Computed values

## Ca2V3O8 in C2/m
r2SCAN+U results
field gradient Vzz (Ca): -2.76 ×10²¹ V/m²
field gradient's asymmetry (Ca): 0.05
quadrupole coupling size (Ca): 2.72 MHz
highest NQR line (Ca): 0.584 MHz

## CaZnAs2 in P4/nmm
r2SCAN results
field gradient Vzz (Ca): 0.03 ×10²¹ V/m²
field gradient Vzz (Zn): -1.02 ×10²¹ V/m²
field gradient's asymmetry (Zn): 0.00
quadrupole coupling size (Zn): 3.00 MHz
highest NQR line (Zn): 0.901 MHz

## CsTlWS4 in P21/m
r2SCAN+rVV10 results
field gradient Vzz (W): 3.95 ×10²¹ V/m²
field gradient's asymmetry (W): 0.71

## CaSn(H2PO2)6 in R-3
r2SCAN+rVV10 results
field gradient Vzz (P): 4.30 ×10²¹ V/m²
field gradient's asymmetry (P): 0.26

## YCoGa3 in Pm-3m
r2SCAN results
field gradient Vzz (Y): 7.39 ×10²¹ V/m²
field gradient's asymmetry (Y): 0.00
field gradient Vzz (Co): 3.93 ×10²¹ V/m²
field gradient's asymmetry (Co): 0.00
quadrupole coupling size (Co): 39.9 MHz
highest NQR line (Co): 8.55 MHz

## CaPdP2O7 in Imma
r2SCAN results
field gradient Vzz (Ca): -4.06 ×10²¹ V/m²
field gradient's asymmetry (Ca): 0.23
quadrupole coupling size (Ca): 4.01 MHz
highest NQR line (Ca): 0.855 MHz
field gradient Vzz (P): 4.94 ×10²¹ V/m²
field gradient's asymmetry (P): 0.69

## Mg2PtBi in P4/mmm
r2SCAN results
field gradient Vzz (Mg): 0.91 ×10²¹ V/m²
field gradient's asymmetry (Mg): 0.00
quadrupole coupling size (Mg): 4.36 MHz
highest NQR line (Mg): 1.31 MHz
field gradient Vzz (Bi): -24.5 ×10²¹ V/m²
field gradient's asymmetry (Bi): 0.00

## MnRh5Al4 in P4/mmm
r2SCAN results
field gradient Vzz (Mn): 0.72 ×10²¹ V/m²
field gradient's asymmetry (Mn): 0.00
quadrupole coupling size (Mn): 5.71 MHz
highest NQR line (Mn): 1.71 MHz

## Mg2IrGe in P63/mmc
r2SCAN results
field gradient Vzz (Mg): -0.50 ×10²¹ V/m²
field gradient's asymmetry (Mg): 0.00
quadrupole coupling size (Mg): 2.41 MHz
highest NQR line (Mg): 0.723 MHz
field gradient Vzz (Ge): 17.8 ×10²¹ V/m²
field gradient's asymmetry (Ge): 0.00

## Cs3Sc3PaSe8 in R-3m
r2SCAN+rVV10 results
field gradient Vzz (Cs): -14.4 ×10²¹ V/m²
field gradient's asymmetry (Cs): 0.61
quadrupole coupling size (Cs): 1.19 MHz
highest NQR line (Cs): 0.246 MHz
field gradient Vzz (Sc): -0.34 ×10²¹ V/m²
field gradient's asymmetry (Sc): 0.46

## Fe2Rh9Ir in P4/mmm
r2SCAN results
field gradient Vzz (Fe): -0.13 ×10²¹ V/m²
field gradient's asymmetry (Fe): 0.00

## Ni2Bi3 in R-3c
r2SCAN results
field gradient Vzz (Ni): -1.39 ×10²¹ V/m²
field gradient's asymmetry (Ni): 0.00
quadrupole coupling size (Ni): 5.44 MHz
highest NQR line (Ni): 2.72 MHz
field gradient Vzz (Bi): 39.7 ×10²¹ V/m²
field gradient's asymmetry (Bi): 0.31

## AlGePo in R-3m
r2SCAN+rVV10 results
field gradient Vzz (Al): -3.09 ×10²¹ V/m²
field gradient's asymmetry (Al): 0.00
quadrupole coupling size (Al): 10.9 MHz
highest NQR line (Al): 3.28 MHz
field gradient Vzz (Ge): -7.29 ×10²¹ V/m²
field gradient's asymmetry (Ge): 0.00

## WI2Cl2 in Cmmm
r2SCAN+U+rVV10 results
field gradient Vzz (Cl): 10.4 ×10²¹ V/m²
field gradient's asymmetry (Cl): 0.93
quadrupole coupling size (Cl): 20.6 MHz
highest NQR line (Cl): 11.7 MHz

## rutile MnF2 in P42/mnm
r2SCAN+U results
field gradient Vzz (Mn): 2.64 ×10²¹ V/m²
field gradient's asymmetry (Mn): 0.15
quadrupole coupling size (Mn): 21.0 MHz
highest NQR line (Mn): 6.28 MHz
field gradient Vzz (F): -5.69 ×10²¹ V/m²
field gradient's asymmetry (F): 0.35

## La4IrIn2 in C2/m
r2SCAN results
field gradient Vzz (In): 8.62 ×10²¹ V/m²
field gradient's asymmetry (In): 0.34
quadrupole coupling size (In): 161 MHz
highest NQR line (In): 26.6 MHz